titanite-type CaGe2O5 (C2/c) was studied in HSE, where its electronic contribution to the dielectric constant equals 3.39, its n equals 1.84, its birefringence equals 0.053, its reflectance in the transparent region below the gap equals 0.088 and its electronic polarizability volume equals 9.64 Å³ per formula unit.

Within HSE, CoSb2O6 (P-31m) is found to have an electronic contribution to the dielectric constant of 3.85, a n of 1.96, a birefringence of 0.159, a reflectance in the transparent region below the gap of 0.105 and an electronic polarizability volume of 12.2 Å³ per formula unit.

beta-ZnC<sub>2</sub>O<sub>4</sub> was studied in r²SCAN, where its electronic contribution to the dielectric constant equals 3.00, its ionic dielectric constant ε<sub>ion</sub> equals 11.4, its n equals 1.73, its birefringence equals 0.226, its reflectance in the transparent region below the gap equals 0.072 and its electronic polarizability volume equals 6.94 Å³ per formula unit.

BaAg2GeTeSe3 (P1) was studied in HSE, where its electronic contribution to the dielectric constant equals 7.12, its n equals 2.67, its birefringence equals 0.257, its reflectance in the transparent region below the gap equals 0.207 and its electronic polarizability volume equals 35.5 Å³ per formula unit.

Within HSE, calcite-type GaBO<sub>3</sub> is found to have an electronic contribution to the dielectric constant of 3.36, a n of 1.83, a birefringence of 0.089, a reflectance in the transparent region below the gap of 0.086 and an electronic polarizability volume of 4.50 Å³ per formula unit.

Within HSE, PtO2 (Pa-3) is found to have an electronic contribution to the dielectric constant of 8.92, a n of 2.99, a birefringence of 0.000, a reflectance in the transparent region below the gap of 0.248 and an electronic polarizability volume of 5.15 Å³ per formula unit.

Tm<sub>3</sub>Au<sub>3</sub>Sb<sub>4</sub> (I-43d, no. 220) was studied in r²SCAN, where its electronic contribution to the dielectric constant equals 23.0, its ionic dielectric constant ε<sub>ion</sub> equals 8.74, its n equals 4.80, its birefringence equals 0.000, its reflectance in the transparent region below the gap equals 0.429 and its electronic polarizability volume equals 49.6 Å³ per formula unit.

Within r2SCAN and HSE06, Ca<sub>2</sub>Cu<sub>3</sub>O<sub>5</sub> (Cmmm, no. 65) is found to have an electronic contribution to the dielectric constant of 4.81, an ionic dielectric constant ε<sub>ion</sub> of 7.28, a n of 2.19, a birefringence of 0.519, a reflectance in the transparent region below the gap of 0.140 and an electronic polarizability volume of 15.7 Å³ per formula unit.

Within r2SCAN+U and HSE06, BiFeF<sub>6</sub> (R-3, no. 148) is found to have an electronic contribution to the dielectric constant of 2.69, an ionic dielectric constant ε<sub>ion</sub> of 9.18, a n of 1.64, a birefringence of 0.038, a reflectance in the transparent region below the gap of 0.059 and an electronic polarizability volume of 10.5 Å³ per formula unit.

Ca3Ga2P4 (C2/c) was studied in r²SCAN, where its electronic contribution to the dielectric constant equals 8.63, its ionic dielectric constant ε<sub>ion</sub> equals 9.97, its n equals 2.94, its birefringence equals 0.208, its reflectance in the transparent region below the gap equals 0.242 and its electronic polarizability volume equals 34.4 Å³ per formula unit.

Within r²SCAN, SrCa<sub>2</sub>F<sub>6</sub> (I4/mmm, no. 139) is found to have an electronic contribution to the dielectric constant of 2.18, an ionic dielectric constant ε<sub>ion</sub> of 5.05, a n of 1.48, a birefringence of 0.002, a reflectance in the transparent region below the gap of 0.037 and an electronic polarizability volume of 8.70 Å³ per formula unit.

Within HSE, CaAgFeF<sub>6</sub> (P4<sub>2</sub>nm, no. 102) is found to have an electronic contribution to the dielectric constant of 2.35, a n of 1.53, a birefringence of 0.021, a reflectance in the transparent region below the gap of 0.044 and an electronic polarizability volume of 9.83 Å³ per formula unit.